DFT results

- Th3Si2 (thorium silicide) (P4/mbm): PBEsol magnetic moment 0.0 μB per atom